Computed values

Formula, Space group, Theory, Result
VMoIr10, "Imm2, no. 44", SevenNet-0 (machine-learned potential), unit cell volume (24 atoms) 347.5 Å³
TiAl2, Pmmn, GGA-PBEsol, unit cell volume (6 atoms) 97.56 Å³
LiZrSb, "P4/nmm, no. 129", r²SCAN, conventional cell volume 121.7 Å³; number of formula units Z 2; volume per atom 20.29 Å³
SrCaRh2Sn2, Imma, GGA-PBEsol, unit cell volume 572.5 Å³; number of atoms in the cell 24
Nb5Mo, "P4/mmm, no. 123", GGA-PBEsol, conventional cell volume (6 atoms) 102.3 Å³; volume per atom 17.05 Å³
InGa5Al2As8, "C2, no. 5", PET-OMat-S (machine-learned potential), volume of the unit cell 781.8 Å³; number of formula units Z 2
Cs2PtSb2, "Cmcm, no. 63", HSEsol, volume of the conventional unit cell 762.0 Å³; number of formula units Z 4; volume per atom 38.10 Å³
gahnite (ZnAl2O4), -, HSE, volume of the conventional unit cell (56 atoms) 527.5 Å³; volume per atom 9.420 Å³
RaS, "Fm-3m, no. 225", GGA-PBE, cell volume V 290.9 Å³; number of formula units Z 4
OI2, "I41/amd, no. 141", r²SCAN+D3(BJ), volume of the unit cell (24 atoms) 672.5 Å³
BaPb, Cmcm, PET-OMat-S (machine-learned potential), unit cell volume 344.0 Å³; number of formula units Z 4
InAl5SbAs5, "Pm, no. 6", GGA-PBEsol, unit cell volume (Z = 1) 296.8 Å³